Simulation summary

1. CuRuLa₃ [P1̄, No. 2]: r2SCAN Drude plasma energy ħΩ_p 2.41 eV, root-mean-square Fermi velocity 3.00 ×10⁵ m/s, ρλ 27.1 ×10⁻¹⁶ Ω m², minimum unscreened plasma frequency 2.00 eV, largest intraband plasma frequency 2.75 eV, electrical resistivity times electron mean free path (ρ·λ) for transport along the best axis 21.4 ×10⁻¹⁶ Ω m²
2. ordered Ba₀.₅Sr₀.₅In₃ [P6̄m2, No. 187]: r2SCAN Drude plasma energy ħΩ_p 4.03 eV, root-mean-square Fermi velocity 6.10 ×10⁵ m/s, ρλ 19.6 ×10⁻¹⁶ Ω m², minimum unscreened plasma frequency 3.49 eV, largest intraband plasma frequency 4.95 eV, electrical resistivity times electron mean free path (ρ·λ) for transport along the best axis 13.9 ×10⁻¹⁶ Ω m²
3. MgZn2-type Mg₂Ba: r2SCAN Drude plasma energy ħΩ_p 2.99 eV, root-mean-square Fermi velocity 3.92 ×10⁵ m/s, ρλ 23.4 ×10⁻¹⁶ Ω m², largest intraband plasma frequency 3.39 eV, electrical resistivity times electron mean free path (ρ·λ) for transport along the best axis 18.3 ×10⁻¹⁶ Ω m²
4. ordered Mg₁.₅Zn₀.₅Pt [Pnma, No. 62]: r2SCAN Drude plasma energy ħΩ_p 4.95 eV, root-mean-square Fermi velocity 7.34 ×10⁵ m/s, ρλ 15.5 ×10⁻¹⁶ Ω m², minimum unscreened plasma frequency 4.18 eV, largest intraband plasma frequency 6.06 eV, electrical resistivity times electron mean free path (ρ·λ) for transport along the best axis 10.9 ×10⁻¹⁶ Ω m²
5. Ca2Ag3Sn2 [C2/m]: r2SCAN Drude plasma energy ħΩ_p 3.81 eV, root-mean-square Fermi velocity 7.54 ×10⁵ m/s, ρλ 27.2 ×10⁻¹⁶ Ω m², minimum unscreened plasma frequency 2.65 eV, largest intraband plasma frequency 4.43 eV, electrical resistivity times electron mean free path (ρ·λ) for transport along the best axis 20.3 ×10⁻¹⁶ Ω m²
6. Ag₂RhBa₂ [C2/m, No. 12]: r2SCAN Drude plasma energy ħΩ_p 2.68 eV, root-mean-square Fermi velocity 4.11 ×10⁵ m/s, ρλ 29.9 ×10⁻¹⁶ Ω m², minimum unscreened plasma frequency 2.29 eV, largest intraband plasma frequency 3.32 eV, electrical resistivity times electron mean free path (ρ·λ) for transport along the best axis 20.5 ×10⁻¹⁶ Ω m²
7. RuBi₂YO₈ [Cmmm, No. 65]: r2SCAN Drude plasma energy ħΩ_p 1.64 eV, root-mean-square Fermi velocity 3.68 ×10⁵ m/s, ρλ 74.8 ×10⁻¹⁶ Ω m², minimum unscreened plasma frequency 1.14 eV, largest intraband plasma frequency 2.12 eV, electrical resistivity times electron mean free path (ρ·λ) for transport along the best axis 57.3 ×10⁻¹⁶ Ω m²
8. AgPt₃Ca₂Si₄ [P4̄m2, No. 115]: r2SCAN Drude plasma energy ħΩ_p 4.77 eV, root-mean-square Fermi velocity 6.32 ×10⁵ m/s, ρλ 14.2 ×10⁻¹⁶ Ω m², minimum unscreened plasma frequency 2.79 eV, largest intraband plasma frequency 5.49 eV, electrical resistivity times electron mean free path (ρ·λ) for transport along the best axis 10.7 ×10⁻¹⁶ Ω m²
9. La8IrIn3 [P63mc]: r2SCAN Drude plasma energy ħΩ_p 0.88 eV, root-mean-square Fermi velocity 1.77 ×10⁵ m/s, ρλ 125 ×10⁻¹⁶ Ω m², minimum unscreened plasma frequency 0.84 eV, largest intraband plasma frequency 0.97 eV, electrical resistivity times electron mean free path (ρ·λ) for transport along the best axis 105 ×10⁻¹⁶ Ω m²
10. Al₃WSc₂ [P6₃/mmc, No. 194]: r2SCAN Drude plasma energy ħΩ_p 2.95 eV, root-mean-square Fermi velocity 3.64 ×10⁵ m/s, ρλ 21.6 ×10⁻¹⁶ Ω m², minimum unscreened plasma frequency 2.53 eV, largest intraband plasma frequency 3.64 eV, electrical resistivity times electron mean free path (ρ·λ) for transport along the best axis 13.1 ×10⁻¹⁶ Ω m²
11. In₃Pt₁₂Co [P4/mmm, No. 123]: r2SCAN Drude plasma energy ħΩ_p 4.15 eV, root-mean-square Fermi velocity 3.56 ×10⁵ m/s, ρλ 11.2 ×10⁻¹⁶ Ω m², minimum unscreened plasma frequency 3.23 eV, largest intraband plasma frequency 4.53 eV, electrical resistivity times electron mean free path (ρ·λ) for transport along the best axis 9.56 ×10⁻¹⁶ Ω m²
12. AuFeO [Cm, No. 8]: r2SCAN Drude plasma energy ħΩ_p 3.35 eV, root-mean-square Fermi velocity 3.45 ×10⁵ m/s, ρλ 22.4 ×10⁻¹⁶ Ω m², minimum unscreened plasma frequency 0.50 eV, largest intraband plasma frequency 4.36 eV, electrical resistivity times electron mean free path (ρ·λ) for transport along the best axis 12.9 ×10⁻¹⁶ Ω m²